Calculations on NdPbTlBr6 (#163) with r2SCAN+rVV10 shifted to the HSE06 gap (remark: 4f levels left out) yield a direct optical absorption onset E_onset at 1 μm⁻¹ of 4.39 eV, a calculated onset energy in excess of the band gap Eg of 0.14 eV, a direct optical absorption onset E_onset at 10 μm⁻¹ of 4.62 eV, an α_dir(589 nm) of 0.00 per μm and a limiting efficiency of a 0.5-micrometre-thick solar cell based on the direct absorption spectrum of 0.0 %.
With DFT (r2SCAN), we obtain for CrMoV2 (#225) (remark: without LO-TO splitting) an ω_max(Γ) of 307 cm⁻¹.
With DFT (r2SCAN), we obtain for In5Co2Zr4 (#10) a modulus of rigidity (G) of 60.7 GPa, an elastic modulus (E) of 151 GPa, a ν of 0.25, a crystallographic density Dx of 7.86 g/cc, an incompressibility K of 99.5 GPa and an A^U of 0.19.
Calculations on Sr2P (#227) with r2SCAN+D3(BJ) yield a mean density of states in a window of roughly ±0.4 eV centred on EF of 0.433 states/eV per atom.